* Rh3La/SiO2 stack: r2SCAN with HSE06 band edges (remark: a learned potential made the glass; doubtful) Schottky barrier Φp 5.56 eV
* Ho2NBrCl2 (C2/m): r2SCAN+rVV10 shifted to the HSE06 gap RI (long-wavelength limit) 2.04, ion-clamped dielectric constant 4.16, real refractive index (589 nm) 2.09, birefringence in the long-wavelength limit 0.052, birefringence value (Δn) at λ = 589 nm 0.060, Vd 26